DFT results

* FeSrC (space group No. 129): r2SCAN+rVV10 L* value 73, CIELAB a* 3, CIELAB b* (+ yellow, − blue) 16, C* 16
* Zr2Mg2Sc (space group No. 139): r2SCAN meta-GGA avg. Bader vol. (Sc) 14.3 Å3, avg. Bader vol. (Mg) 14.1 Å3, avg. Bader vol. (Zr) 35.8 Å3
* RuTe2(110)/TiO2(110) [P42/mnm] junction: r2SCAN+rVV10 with HSE06 band edges hole barrier from RuTe2 into TiO2 2.28 eV, electron barrier from TiO2 into RuTe2 -0.397 eV
* Rh3Ni2Co4 (space group No. 12): r2SCAN meta-GGA nearest-neighbour Co–Co distance 2.42 Å, first-neighbor distance r(Co–Ni) 2.49 Å, first-neighbor distance r(Ni–Rh) 2.50 Å
* PbIrBaO6 (space group No. 149): r2SCAN meta-GGA E_f -1.4 eV atom⁻¹
* TbH2Br (space group R-3m), at 600 K: r2SCAN+rVV10 ω at 50% κph accumulation (100 nm grains) 73 cm-1, ω at 90% κph accumulation (100 nm grains) 181 cm-1
* AgO2F (space group No. 63): HSE06 hybrid DFT computed minimum direct band gap 2.37 eV
* C15H17N3O2S (space group No. 2): r2SCAN+rVV10 hole effective mass along a direction 11° from [11−1] 5.9 m_0, hole effective mass along a direction 13° from [1−1−1] 22 m_0
* K2Mn3H4P4O12 (space group No. 166): r2SCAN+U electric field gradient Vzz at K 1.20 ×10²¹ V/m², (Vxx − Vyy)/Vzz at the K site 0.00, magnitude of the K quadrupole coupling constant 1.74 MHz, K NQR frequency ν_NQR (highest line) 0.872 MHz
* V2AgTlO6 (space group No. 15): r2SCAN shifted to the HSE06 gap long-wavelength refractive index 2.16, high-frequency dielectric constant 4.67, RI at 589 nm 2.26, optical birefringence (λ → ∞) 0.226, Δn at 589 nm 0.279, constringence 15
* InZn2Ca2 (space group No. 65): r2SCAN meta-GGA avg. Bader vol. (Ca) 15.2 Å3, avg. Bader vol. (Zn) 25.0 Å3, avg. Bader vol. (In) 40.0 Å3
* Zr12Ca7RaO32 (space group No. 8): r2SCAN meta-GGA average volume per atom 15 Å3/atom